| crystal | symmetry | case | functional | remark | result |
|---|---|---|---|---|---|
| Ba4Tl3InBi2As2 | Cm, no. 8 | - | HSE06 | doubtful: it includes the strain energy of another functional's geometry | alloy formation enthalpy from the Cm parent compounds Ba4Tl3InAs4 and Ba4Tl3InBi4 16.39 meV/atom |
| La2Ru3Ir | R-3m, no. 166 | - | r2SCAN | - | bulk modulus B0 160 GPa |
| CsTi3O5 | Cmcm, no. 63 | - | r2SCAN | - | magnetic moment per atom 0.00 μB/atom |
| TaAu2 | Immm, no. 71 | - | PBEsol | without LO-TO splitting | highest Γ-point phonon frequency 159 cm⁻¹ |
| SrZrSe3 | Pnma, no. 62 | uniaxial strain ε = +1% along [001] | HSE06 | - | calculated Eg (direct) 0.896 eV |
| BaNb4O6 | P4/mmm | (100) surface, ending in BaNbO3 over Nb3O3 | r2SCAN | - | vacuum work function 2.07 eV |
| FeSi2 | P4/mmm | - | r2SCAN | - | magnetic moment per atom 0.05 μB/atom |
| (C12H10O4N2)Cl2 | C2, no. 5 | - | r2SCAN+rVV10 | - | elastic modulus c44 8.9 GPa; elastic modulus c55 9.8 GPa; elastic modulus c66 10.3 GPa; elastic modulus c15 -7.4 GPa; elastic modulus c25 -2.8 GPa; elastic modulus c35 -15.6 GPa |
| TlErGeBr6 | P312, no. 149 | - | HSE06 | 4f levels left out | calculated VBM–CBM gap 3.95 eV |
| ZrRhPt6 | P4/mmm, no. 123 | - | r2SCAN | - | electric field gradient (EFG) Vzz at zirconium nuclei -1.89 ×10²¹ V/m²; electric field gradient asymmetry η at the zirconium nucleus 0.00; Zr quadrupolar coupling magnitude 8.06 MHz; maximum zirconium nuclear quadrupole resonance (NQR) frequency 2.42 MHz; electric field gradient (EFG) Vzz at rhodium nuclei 2.22 ×10²¹ V/m²; electric field gradient asymmetry η at the rhodium nucleus 0.00 |
| Y2RhIn3 | Pmm2 | - | r2SCAN | - | real part of the dielectric function at 633 nm -1.3; optical dielectric constant (imaginary part, 633 nm) 17 |
| Mg14InGa | P4/mmm, no. 123 | - | r2SCAN | - | Drude plasma energy ħΩ_p 7.18 eV; Fermi-surface rms average of vF 10.6 ×10⁵ m/s; bulk resistivity × electron mean free path 10.5 ×10⁻¹⁶ Ω m²; lowest Drude plasma frequency 7.13 eV; ħω_p (max) 7.29 eV; best-axis ρλ 10.2 ×10⁻¹⁶ Ω m² |
| Na2BaU2S7 | I4/mmm, no. 139 | - | r2SCAN+rVV10 shifted to the HSE06 gap | - | real part of the refractive index at 589 nm with the electric field perpendicular to c 3.74; n (E ∥ c, λ = 589 nm) 3.09 |
| Pca21 ZrO2(210) on C2/c LaNbO4(010) | - | - | r2SCAN+rVV10 | - | work of separation 1.65 J m-2; minimum distance across the interface d_min 2.15 Å; interface dipole potential step ΔV -0.00711 eV |
| Y2H2ClI3 | P3m1, no. 156 | - | r2SCAN+D3(BJ) | - | effective mass of electrons 1.00 m_e |
| CaP | P-62m, no. 189 | neutral missing P atom, 4h site at (1/3, 2/3, 0.2), P-rich conditions | r2SCAN | - | formation energy before geometry optimization 2.77 eV |
| V2SiO4 | Imma, no. 74 | - | r2SCAN | - | density 4.56 g/cc; E_hull (compound itself excluded from the hull) 25 meV/atom; cohesive energy per atom 6.20 eV per atom |
| Tl2SiSe3 | P-1, no. 2 | hole carriers | HSE06+SOC | - | maximum S²σ/τ at 300 K for abs(S) ≥ 100 μV/K 10 ×10¹⁰ W/(m K² s) |
| Co(VO)2(PO4)2 | P2_1/c, no. 14 | - | HSE06 | - | calculated VBM–CBM gap 3.37 eV |
| Sr2Cu3AlGe4 | P-4m2, no. 115 | - | r2SCAN | - | critical temperature for superconductivity with Coulomb parameter μ* = 0.10 0.24 K; critical temperature for superconductivity with Coulomb parameter μ* = 0.16 0.00 K |
| Pm-3m PrMg(111) on P-6m2 InSe(0001) | - | - | r2SCAN+rVV10 | this method failed a lab check: work of separation | work of separation 1.37 J m-2 |
| Sc2AgIn | P4/mmm, no. 123 | - | r2SCAN | - | electric field gradient (EFG) Vzz at indium nuclei 3.70 ×10²¹ V/m²; electric field gradient asymmetry η at the indium nucleus 0.00; In quadrupolar coupling magnitude 69.1 MHz; maximum indium nuclear quadrupole resonance (NQR) frequency 11.5 MHz |
| TlYSe2 | R-3m, no. 166 | - | r2SCAN+rVV10 | - | electric field gradient (EFG) Vzz at thallium nuclei -6.20 ×10²¹ V/m²; electric field gradient asymmetry η at the thallium nucleus 0.00; electric field gradient (EFG) Vzz at yttrium nuclei 0.77 ×10²¹ V/m²; electric field gradient asymmetry η at the yttrium nucleus 0.00; electric field gradient (EFG) Vzz at selenium nuclei 2.50 ×10²¹ V/m²; electric field gradient asymmetry η at the selenium nucleus 0.00 |
| SrAu6In4 | P-6, no. 174 | - | r2SCAN | - | shear elastic modulus 17.0 GPa; elastic modulus (E) 47.3 GPa; Poisson's ratio (μ) 0.39; density 11.8 g/cc; K 70.9 GPa; universal elastic anisotropy index 0.62 |
| Tm4N2S3 | C2/m, no. 12 | - | r2SCAN | - | splitting of the top two valence bands 0.65 eV |
| SrTi4O8 | P-1 | - | r2SCAN+U | - | averaged Sr self-IFC 100 N/m; averaged Ti self-IFC 324 N/m; averaged O self-IFC 199 N/m |
| TaNb | Cmmm, no. 65 | - | r2SCAN | - | N(EF) including spin-orbit coupling 1.37 per eV per atom; spin-orbit-corrected cohesive energy E_coh 6.93 eV per atom |
| Zn2Si2As3P | C2, no. 5 | Co incorporated on the Zn sublattice, growth conditions most conducive to defect formation | r2SCAN with HSE06 band edges | - | charge-state +3 formation energy (EF at the VB maximum) 1.88 eV; charge-state +2 formation energy (EF at the VB maximum) 1.70 eV; charge-state +1 formation energy (EF at the VB maximum) 1.14 eV; charge-state 0 formation energy (EF at the VB maximum) 1.02 eV; charge-state -1 formation energy (EF at the VB maximum) 2.19 eV; charge-state -2 formation energy (EF at the VB maximum) 4.41 eV |
| CaMgAu2Sn | F222, no. 22 | - | HSE06 | - | calculated VBM–CBM gap 0.00 eV |
| YAgAs | P6_3/mmc, no. 194 | - | PBEsol | - | mean density of states in a window of roughly ±0.2 eV centred on EF 0.569 states/eV per atom; isotropically averaged Drude plasma energy 3.725 eV; ωp (basal plane) 3.356 eV; ωp ∥ c 4.371 eV; mean ρ0 × λ over crystal directions 16.31 10⁻¹⁶ Ω m²; ρλ perpendicular to the c-axis 21.84 10⁻¹⁶ Ω m² |
| Li4TaN3 | Ibca, no. 73 | - | r2SCAN | - | lattice vibrational free energy at 50 K 79 meV/atom; lattice vibrational free energy at 100 K 78 meV/atom; lattice vibrational free energy at 200 K 72 meV/atom; lattice vibrational free energy at 298 K 60 meV/atom; lattice vibrational free energy at 600 K -10 meV/atom; lattice vibrational free energy at 1000 K -157 meV/atom |
| CuAuAg4 | C2/m, no. 12 | - | LDA | - | mean density of states in a window of roughly ±0.4 eV centred on EF 0.266 states/eV per atom |